First-principles data

| Compound | Symmetry | Functional | Result |
|---|---|---|---|
| GdAgTl | P-6m2 | DFT (r2SCAN) | Gd 5d partial density of states at the Fermi level per eV per Gd atom 0.93; Gd 4f partial density of states at the Fermi level per eV per Gd atom 0.039; Ag 4d partial density of states at the Fermi level per eV per Ag atom 0.052; Tl 6s partial density of states at the Fermi level per eV per Tl atom 0.018; Tl 6p partial density of states at the Fermi level per eV per Tl atom 0.44 |
| Hf3Ni7Si4 | C2/m | DFT (r2SCAN) | Hf 5d partial density of states at the Fermi level per eV per Hf atom 0.71; Ni 3d partial density of states at the Fermi level per eV per Ni atom 0.62; Si 3p partial density of states at the Fermi level per eV per Si atom 0.36 |
| La2Mg2Zn15 | R-3m | DFT (r2SCAN) | La 5d partial density of states at the Fermi level per eV per La atom 0.68; La 4f partial density of states at the Fermi level per eV per La atom 0.080; Zn 3d partial density of states at the Fermi level per eV per Zn atom 0.005 |
| Rh2GaAs | P21/c | DFT (r2SCAN) | Rh 4d partial density of states at the Fermi level per eV per Rh atom 0.45; Ga 4s partial density of states at the Fermi level per eV per Ga atom 0.052; Ga 4p partial density of states at the Fermi level per eV per Ga atom 0.29; As 4s partial density of states at the Fermi level per eV per As atom 0.048; As 4p partial density of states at the Fermi level per eV per As atom 0.26 |
| PtAgZn2 | P4/mmm | DFT (r2SCAN) | Pt 5d partial density of states at the Fermi level per eV per Pt atom 0.14; Ag 4d partial density of states at the Fermi level per eV per Ag atom 0.034; Zn 3d partial density of states at the Fermi level per eV per Zn atom 0.006 |
| NiPd3Cu4 | P4/mmm | DFT (r2SCAN) | Ni 3d partial density of states at the Fermi level per eV per Ni atom 1.63; Pd 4d partial density of states at the Fermi level per eV per Pd atom 0.29; Cu 3d partial density of states at the Fermi level per eV per Cu atom 0.20 |
| Pt6InAs | P4/mmm | DFT (r2SCAN) | Pt 5d partial density of states at the Fermi level per eV per Pt atom 0.66; In 5s partial density of states at the Fermi level per eV per In atom 0.012; In 5p partial density of states at the Fermi level per eV per In atom 0.061; As 4s partial density of states at the Fermi level per eV per As atom 0.098; As 4p partial density of states at the Fermi level per eV per As atom 0.44 |
| Sr2Ir3PtSn4 | P-4m2 | DFT (r2SCAN) | Sr 4d partial density of states at the Fermi level per eV per Sr atom 0.51; Ir 5d partial density of states at the Fermi level per eV per Ir atom 0.77; Pt 5d partial density of states at the Fermi level per eV per Pt atom 0.48; Sn 5s partial density of states at the Fermi level per eV per Sn atom 0.058; Sn 5p partial density of states at the Fermi level per eV per Sn atom 0.50 |
| Ga6Al7 | C2/m | DFT (r2SCAN) | Ga 4s partial density of states at the Fermi level per eV per Ga atom 0.11; Ga 4p partial density of states at the Fermi level per eV per Ga atom 0.30; Al 3p partial density of states at the Fermi level per eV per Al atom 0.23 |
| h-ZrRuP | P-62m | DFT (r2SCAN) | Zr 4d partial density of states at the Fermi level per eV per Zr atom 0.97; Ru 4d partial density of states at the Fermi level per eV per Ru atom 0.94; P 3p partial density of states at the Fermi level per eV per P atom 0.21 |
| ErGa6 | P4/nbm | DFT (r2SCAN) | Er 5d partial density of states at the Fermi level per eV per Er atom 0.24; Ga 4s partial density of states at the Fermi level per eV per Ga atom 0.029; Ga 4p partial density of states at the Fermi level per eV per Ga atom 0.11 |
| YRh6In5 | Cmmm | DFT (r2SCAN) | Y 4d partial density of states at the Fermi level per eV per Y atom 0.22; Rh 4d partial density of states at the Fermi level per eV per Rh atom 0.43; In 5s partial density of states at the Fermi level per eV per In atom 0.020; In 5p partial density of states at the Fermi level per eV per In atom 0.18 |
| La2Ir3PdAl4 | P-4m2 | DFT (r2SCAN) | La 5d partial density of states at the Fermi level per eV per La atom 0.81; La 4f partial density of states at the Fermi level per eV per La atom 0.096; Ir 5d partial density of states at the Fermi level per eV per Ir atom 0.44; Pd 4d partial density of states at the Fermi level per eV per Pd atom 0.17; Al 3p partial density of states at the Fermi level per eV per Al atom 0.50 |
| YNi2Ga2 | I4/mmm | DFT (r2SCAN) | Y 4d partial density of states at the Fermi level per eV per Y atom 0.77; Ni 3d partial density of states at the Fermi level per eV per Ni atom 0.50; Ga 4s partial density of states at the Fermi level per eV per Ga atom 0.028; Ga 4p partial density of states at the Fermi level per eV per Ga atom 0.37 |
| TbNi3Ga2 | P6/mmm | DFT (r2SCAN) | Tb 5d partial density of states at the Fermi level per eV per Tb atom 0.53; Ni 3d partial density of states at the Fermi level per eV per Ni atom 0.42; Ga 4s partial density of states at the Fermi level per eV per Ga atom 0.026; Ga 4p partial density of states at the Fermi level per eV per Ga atom 0.31 |
| Sc3MgAl12 | P4/mmm | DFT (r2SCAN) | Sc 3d partial density of states at the Fermi level per eV per Sc atom 0.55; Al 3p partial density of states at the Fermi level per eV per Al atom 0.22 |
| Ti6RhPt5 | C2/m | DFT (r2SCAN) | Ti 3d partial density of states at the Fermi level per eV per Ti atom 0.86; Rh 4d partial density of states at the Fermi level per eV per Rh atom 0.31; Pt 5d partial density of states at the Fermi level per eV per Pt atom 0.19 |
| LaPdZnGe2 | I-4m2 | DFT (r2SCAN) | La 5d partial density of states at the Fermi level per eV per La atom 0.39; La 4f partial density of states at the Fermi level per eV per La atom 0.066; Pd 4d partial density of states at the Fermi level per eV per Pd atom 0.17; Zn 3d partial density of states at the Fermi level per eV per Zn atom 0.009; Ge 4s partial density of states at the Fermi level per eV per Ge atom 0.018; Ge 4p partial density of states at the Fermi level per eV per Ge atom 0.21 |
| MgRu2Sn | P4/mmm | DFT (r2SCAN) | Ru 4d partial density of states at the Fermi level per eV per Ru atom 1.59; Sn 5s partial density of states at the Fermi level per eV per Sn atom 0.018; Sn 5p partial density of states at the Fermi level per eV per Sn atom 0.17 |
| YAgSi | P-62m | DFT (r2SCAN) | Y 4d partial density of states at the Fermi level per eV per Y atom 0.24; Ag 4d partial density of states at the Fermi level per eV per Ag atom 0.021; Si 3p partial density of states at the Fermi level per eV per Si atom 0.10 |
| Hf2TaVGe2 | Immm | DFT (r2SCAN) | Hf 5d partial density of states at the Fermi level per eV per Hf atom 0.45; Ta 5d partial density of states at the Fermi level per eV per Ta atom 0.44; V 3d partial density of states at the Fermi level per eV per V atom 0.85; Ge 4s partial density of states at the Fermi level per eV per Ge atom 0.003; Ge 4p partial density of states at the Fermi level per eV per Ge atom 0.081 |
| Er2Co3Ge5 | C2/c | DFT (r2SCAN) | Er 5d partial density of states at the Fermi level per eV per Er atom 0.38; Co 3d partial density of states at the Fermi level per eV per Co atom 0.67; Ge 4s partial density of states at the Fermi level per eV per Ge atom 0.021; Ge 4p partial density of states at the Fermi level per eV per Ge atom 0.19 |
| NaAg2Np3S8 | R3m | r²SCAN+rVV10 | Ag 4d partial density of states at the Fermi level per eV per Ag atom 0.21; Np 6d partial density of states at the Fermi level per eV per Np atom 0.025; Np 5f partial density of states at the Fermi level per eV per Np atom 0.26; S 3p partial density of states at the Fermi level per eV per S atom 0.19 |
| La3Mg7Ga4 | C2/m | DFT (r2SCAN) | La 5d partial density of states at the Fermi level per eV per La atom 0.85; La 4f partial density of states at the Fermi level per eV per La atom 0.075; Ga 4s partial density of states at the Fermi level per eV per Ga atom 0.024; Ga 4p partial density of states at the Fermi level per eV per Ga atom 0.42 |